Sr2LaRuO6 (space group P21/c, no. 14) by DFT-r2SCAN → Curie-Weiss temperature θCW -145 K